DFT results

Re3P4 in C2/m, #12 by DFT-r2SCAN => mean Bader charge on rhenium atoms 0.50 e, mean Bader charge on phosphorus atoms -0.38 e
Cs2NpI5Br in I4mm, #107 by r2SCAN+rVV10 => magnetization M 0.00 μB per atom
La2RuIn in Cmcm, #63 by DFT-r2SCAN => λ_dip (reflectance) 390 nm, reflectance at the dip 48 %
BaCaLa2Cu in P4/mmm, #123 by DFT-PBEsol => heat of formation 0.11 eV/atom
Ba2Sn3PbO6 in P1, #1 by DFT-PBEsol (remark: doubtful) => hole effective mass (harmonic mean over directions) 0.787 mₑ
(SiO2)0.802(Y2O3)0.198 glass by DFT-r2SCAN (remark: a learned potential made the glass) => static k value 8.02
PdTe2 in Cmce, #64 by r2SCAN+rVV10 => palladium electric field gradient (Vzz) 2.20 ×10²¹ V/m², (Vxx − Vyy)/Vzz at the Pd site 0.72, absolute value of eQV_zz/h at the palladium nucleus 35.1 MHz, max. NQR freq. (Pd) 9.73 MHz, tellurium electric field gradient (Vzz) -11.4 ×10²¹ V/m², (Vxx − Vyy)/Vzz at the Te site 0.96
SrCaNF in R3m, #160 by DFT-r2SCAN => highest longitudinal-optic (LO) polar mode frequency 542 cm⁻¹
YF3 in P-3c1, #165, Y self-interstitial, growth conditions most conducive to defect formation by r2SCAN with HSE06 band edges => ΔEf(q = +3) with the Fermi energy at the VBM -16.55 eV, ΔEf(q = +2) with the Fermi energy at the VBM -9.62 eV, ΔEf(q = +1) with the Fermi energy at the VBM -2.33 eV, ΔEf(q = 0) with the Fermi energy at the VBM 5.92 eV, ΔEf(q = -1) with the Fermi energy at the VBM 14.39 eV
FrAu2CuSe2 in C2/m, +2% uniaxial strain along [010], other dimensions held by DFT-r2SCAN => lowest zone-centre optic mode frequency (negative when imaginary) 31.41 cm⁻¹, mean electronic dielectric constant ε∞ 5.148, mean long-wavelength refractive index 2.269
TaRh2Al in P4/mmm by PET-OMAD-S (machine-learned potential) => bulk modulus B0 214 GPa
NaNd2IrO6 in P2_1/c, #14, at T = 600 K by DFT-r2SCAN => cutoff frequency for 50% of the phonon heat transport 50 cm⁻¹, cutoff frequency for 90% of the phonon heat transport 227 cm⁻¹
Cs2CdNp2S6 in C2/m, #12 by r2SCAN+rVV10 => heat of formation -1.59 eV/atom
Sn4Se3Te, 2D sheet by DFT-r2SCAN => electron effective mass 0.19 mₑ
Ti3MnPt12 in P4/mmm, #123 by DFT-r2SCAN => Ti 3d PDOS at EF (states/eV/Ti atom) 0.23, Mn 3d PDOS at EF (states/eV/Mn atom) 0.15, Pt 5d PDOS at EF (states/eV/Pt atom) 0.53
Mg2Rh5PtB2 in P4/mbm, #127 by DFT-r2SCAN => ρλ product along the least favorable axis 21.5 ×10⁻¹⁶ Ω m²